| crystal | symmetry | method | remark | bulk over shear modulus | longitudinal sound speed [km/s] | transverse sound speed [km/s] | mean sound speed [km/s] | Debye temperature [K] | minimum lattice thermal conductivity [W/(m K)] |
|---|---|---|---|---|---|---|---|---|---|
| Mn4 Pt1 Ti5 | P4/mmm, #123 | DFT-r2SCAN | metallic, and in good metals electrons carry most of the heat | 1.67 | 5.40 | 3.12 | 3.46 | 429 | 1.1 |
| Cs2SiS3 | C2/m | r²SCAN+rVV10 | - | 2.34 | 3.03 | 1.58 | 1.77 | 165 | 0.34 |
| Co1 Li2 O8 W2 | P-1, #2 | r²SCAN+U | - | 1.94 | 5.41 | 2.99 | 3.33 | 454 | 1.3 |
| Ga1 Mg1 Nd1 | P-62m, #189 | DFT-r2SCAN | metallic, and in good metals electrons carry most of the heat | 1.35 | 4.65 | 2.84 | 3.14 | 323 | 0.69 |
| TaCoGe | Pnma | DFT-r2SCAN | metallic, and in good metals electrons carry most of the heat | 2.00 | 5.56 | 3.04 | 3.39 | 421 | 1.1 |
| Ca1 In1 Sr1 Zn1 | F-43m, #216 | DFT-r2SCAN | metallic, and in good metals electrons carry most of the heat | 1.74 | 3.66 | 2.09 | 2.32 | 225 | 0.46 |
| C3 K1 N3 O4 | C2/m, #12 | DFT-r2SCAN | - | 2.53 | 3.92 | 2.00 | 2.24 | 286 | 0.81 |
| CaCN2 (calcium cyanamide) | R-3m, #166 | DFT-r2SCAN | - | 3.95 | 6.63 | 2.88 | 3.26 | 398 | 1.2 |
| Hg2 Yb1 | P6/mmm, #191 | DFT-r2SCAN | metallic, and in good metals electrons carry most of the heat | 2.27 | 2.55 | 1.35 | 1.50 | 155 | 0.35 |
| Hf1 Mo1 O6 Ta1 | P-31c, #163 | r²SCAN+U | - | 1.97 | 6.13 | 3.37 | 3.76 | 488 | 1.4 |
| Ag2 F1 Pd1 | P-6m2, #187 | DFT-r2SCAN | metallic, and in good metals electrons carry most of the heat | 4.15 | 4.04 | 1.73 | 1.95 | 237 | 0.70 |
| Co1 Ta5 | C2/m, #12 | DFT-r2SCAN | metallic, and in good metals electrons carry most of the heat | 2.62 | 4.39 | 2.21 | 2.48 | 288 | 0.75 |
| ScNi2B4 | Immm | DFT-r2SCAN | metallic, and in good metals electrons carry most of the heat | 1.49 | 8.69 | 5.17 | 5.72 | 826 | 2.5 |
| C7H4O2ClF | P-1, #2 | r²SCAN+rVV10 | - | 2.35 | 3.72 | 1.94 | 2.17 | 295 | 0.88 |
| ZrPt5P | P4/mmm | DFT-r2SCAN | metallic, and in good metals electrons carry most of the heat | 3.69 | 4.37 | 1.95 | 2.20 | 260 | 0.73 |
| Ga1 Nb8 | Fmmm, #69 | DFT-r2SCAN | metallic, and in good metals electrons carry most of the heat | 3.59 | 5.29 | 2.39 | 2.69 | 307 | 0.82 |
| Fe1 La3 Sb1 | Pm-3m, #221 | r²SCAN+rVV10 | metallic, and in good metals electrons carry most of the heat | 2.05 | 3.72 | 2.03 | 2.26 | 222 | 0.47 |
| MgIn2Te4 (magnesium indium telluride) | R-3m, #166 | r²SCAN+rVV10 | - | 2.07 | 2.92 | 1.58 | 1.76 | 162 | 0.32 |
| Ca2AuSn | P4/mmm | DFT-r2SCAN | metallic, and in good metals electrons carry most of the heat | 1.87 | 3.63 | 2.03 | 2.26 | 228 | 0.49 |
| Ge4 La2 Pd1 Rh1 | Amm2, #38 | DFT-r2SCAN | metallic, and in good metals electrons carry most of the heat | 2.48 | 4.49 | 2.30 | 2.58 | 278 | 0.67 |
| Bi1 Sb1 Se3 | Pnma, #62 | r²SCAN+rVV10 | - | 2.82 | 2.62 | 1.29 | 1.45 | 139 | 0.30 |
| La6GeAs2Se3 | C2/m | r²SCAN+rVV10 | metallic, and in good metals electrons carry most of the heat | 1.72 | 4.52 | 2.58 | 2.87 | 278 | 0.57 |
| Sr2PtIrO6 | C2/m | DFT-r2SCAN | - | 2.93 | 4.88 | 2.36 | 2.66 | 331 | 0.94 |
| Ba1 Ca2 O4 Zn1 | Cmcm, #63 | DFT-r2SCAN | - | 1.80 | 6.11 | 3.45 | 3.84 | 465 | 1.2 |
| Mg5 P8 | C2/m, #12 | DFT-r2SCAN | - | 1.38 | 7.15 | 4.34 | 4.80 | 542 | 1.3 |
| Au1 Sb2 Sc6 | P-62m, #189 | DFT-r2SCAN | metallic, and in good metals electrons carry most of the heat | 1.87 | 4.87 | 2.72 | 3.03 | 317 | 0.71 |
| C16H14ClNO3S | P1, #1 | r²SCAN+rVV10 | - | 2.75 | 3.46 | 1.71 | 1.92 | 267 | 0.83 |
| Ho2 Mn12 P7 | P-6, #174 | DFT-r2SCAN | metallic, and in good metals electrons carry most of the heat | 1.13 | 5.33 | 3.40 | 3.73 | 461 | 1.2 |
| Cr1 Ga2 O6 V1 | R3, #146 | r²SCAN+U | - | 3.00 | 7.62 | 3.66 | 4.11 | 571 | 1.8 |
| Ir3 Rh3 Ti2 | Pmmm, #47 | DFT-r2SCAN | metallic, and in good metals electrons carry most of the heat | 1.75 | 5.90 | 3.36 | 3.74 | 460 | 1.2 |
| In1 Ir1 Tb1 | P-62m, #189 | DFT-r2SCAN | metallic, and in good metals electrons carry most of the heat | 3.17 | 3.75 | 1.77 | 1.99 | 214 | 0.53 |
| Ca1 Sc2 Zn9 | R-3m, #166 | DFT-r2SCAN | metallic, and in good metals electrons carry most of the heat | 1.59 | 5.05 | 2.95 | 3.27 | 381 | 0.93 |